DFT results

formula & symmetry & system & method & remark & result \\
\hline
amorphous Ge23P7Se39S31 & - & - & r2SCAN+rVV10 & a learned potential made the glass & dens. 3.41 g/cm3 \\
TiO$_2$ (112) (I4$_1$/amd) covered by Cu3Au-type NbIr$_3$ (100) & - & - & r2SCAN+rVV10 & this method failed a lab check: work of separation & work per unit area to separate the interface into two free surfaces 2.51 J/m^2 \\
tetragonal Sr$_2$Cu$_3$AuSn$_4$ & P$\bar{4}$m2 & - & DFT-r2SCAN & - & tin 5p occupation number per atom 3.3; mean energy of the filled tin 5p states measured from the Fermi level -2.72 eV \\
LiBa₃US₆ & #167 & - & r2SCAN+rVV10 shifted to the HSE06 gap & - & calculated E$_{onset}$ − E$_g$ 0.48 eV; direct optical absorption onset E$_{onset}$ at 10 μm⁻¹ 3.47 eV; direct absorption coefficient at 589 nm 0.00 per μm; ideal solar conversion efficiency of a 0.5 micron thick PV cell without phonon-assisted absorption 2.7 % \\
BeAlGaTe4 & I-4 & 1 + 1 superlattice & PET-OMat-S+D3(BJ) (machine-learned potential) & - & elastic stiffness constant C$_{44}$ 34.40 GPa; highest zone-center phonon frequency of the computed cell 470.3 cm^-1; ν$_H$ 0.226; longitudinal sound velocity v$_l$ (polycrystalline) 3.766 km s⁻¹; shear sound speed (polycrystalline) 2.241 km s⁻¹; Debye temperature Θ$_D$ from the average sound velocity 243.6 K \\
tetragonal Sc$_4$BC$_4$ & I4/mmm & spin-orbit: if heavy & isotropic Eliashberg theory in r2SCAN & - & isotropic Eliashberg T$_c$ (r2SCAN, SOC-corrected where applicable) 0.0 K \\
hexagonal ReTc$_2$N & P$\bar{6}$m2 & - & DFT-r2SCAN & - & ratio of absorption cross-section to particle volume for a small sphere suspended in water at wavelengths of 400 to 700 nm 6.7 μm²/μm³; ratio of absorption cross-section to particle volume for a small sphere suspended in water at wavelengths of 700 to 1350 nm 4.0 μm²/μm³ \\
Cd2SeTe & I-42d & - & DFT-r2SCAN & without LO-TO splitting & highest Γ-point phonon frequency 178 cm^-1 \\